First-principles data

At the r2SCAN+rVV10 level, monoclinic In2SnSbTe4 [P2/m, no. 10] shows a states at the Fermi level of 0.37 per eV per atom.
At the r2SCAN level, MgRu2Si2 [P4/mbm] shows a states at the Fermi level of 0.33 per eV per atom.
According to r2SCAN, CeRh2Sn [Amm2] has a states at the Fermi level of 0.36 per eV per atom.
At the r2SCAN level, tetragonal Pd8Bi2As [P4/mmm, no. 123] shows a states at the Fermi level of 0.60 per eV per atom.
According to r2SCAN, orthorhombic CaMg2Zn6 [Immm, no. 71] has a states at the Fermi level of 0.33 per eV per atom.
At the r2SCAN level, CuZn7 [P-6m2] shows a states at the Fermi level of 0.16 per eV per atom.
At the r2SCAN level, PuAgCd [P-6m2] shows a states at the Fermi level of 1.07 per eV per atom.
According to r2SCAN+U, orthorhombic CuNi3O6 [Cmmm, no. 65] has a states at the Fermi level of 0.12 per eV per atom.
According to r2SCAN, tetragonal Rh5Zn2InB2 [P4/mbm, no. 127] has a states at the Fermi level of 0.26 per eV per atom.
At the r2SCAN level, Ca6PdAu5 [Cmmm] shows a states at the Fermi level of 0.62 per eV per atom.
At the r2SCAN level, orthorhombic Tb2Co3Si5 [Ibam, no. 72] shows a states at the Fermi level of 0.46 per eV per atom.
At the r2SCAN level, Heusler Rh2CuSn [Fm-3m, no. 225] shows a states at the Fermi level of 0.39 per eV per atom.
According to r2SCAN, SrIr2InSn [P4/nmm] has a states at the Fermi level of 0.39 per eV per atom.
According to r2SCAN, monoclinic Pr2Cu2Cd [C2/m, no. 12] has a states at the Fermi level of 0.80 per eV per atom.
At the r2SCAN level, YPd4CuZn2 [R-3m] shows a states at the Fermi level of 0.42 per eV per atom.
According to r2SCAN, cubic Cs4Au3 [I-43d, no. 220] has a states at the Fermi level of 1.10 per eV per atom.
According to r2SCAN, orthorhombic Sc2ZnB2 [Cmmm, no. 65] has a states at the Fermi level of 0.47 per eV per atom.
According to r2SCAN, orthorhombic Hf2ZrFe [Cmcm, no. 63] has a states at the Fermi level of 0.94 per eV per atom.
At the r2SCAN+rVV10 level, monoclinic GeIrTe4 [C2/m, no. 12] shows a states at the Fermi level of 0.45 per eV per atom.
According to r2SCAN, rhombohedral YPd4CuGa2 [R-3m, no. 166] has a states at the Fermi level of 0.45 per eV per atom.
At the r2SCAN+rVV10 level, Ac2Ni2I [P-6m2] shows a states at the Fermi level of 0.78 per eV per atom.
According to r2SCAN, rhombohedral Ba2NiRuGa6 [R-3m, no. 166] has a states at the Fermi level of 0.27 per eV per atom.
At the r2SCAN level, La2ScAg3Sn4 [P-4m2] shows a states at the Fermi level of 0.23 per eV per atom.
At the r2SCAN level, rhombohedral Mg2CrTi3S8 [R-3m, no. 166] shows a states at the Fermi level of 0.49 per eV per atom.
According to r2SCAN, Sc4P3Se [Cmmm] has a states at the Fermi level of 0.22 per eV per atom.
At the r2SCAN level, orthorhombic MgTi5Zn6 [Immm, no. 71] shows a states at the Fermi level of 0.40 per eV per atom.
At the r2SCAN level, CuZnSe2 [Pmn21] shows a states at the Fermi level of 0.63 per eV per atom.
At the r2SCAN level, tetragonal FeCoGa2 [P4/mmm, no. 123] shows a states at the Fermi level of 0.23 per eV per atom.
At the r2SCAN level, Ca2Ni3IrSb4 [P-4m2] shows a states at the Fermi level of 0.64 per eV per atom.
According to r2SCAN, La2Al3Si4 [Cmce] has a states at the Fermi level of 0.31 per eV per atom.
According to r2SCAN, tetragonal Sc4HfPt5 [P4/mmm, no. 123] has a states at the Fermi level of 0.65 per eV per atom.
At the r2SCAN level, tetragonal YCu4Zn8 [I4/mmm, no. 139] shows a states at the Fermi level of 0.41 per eV per atom.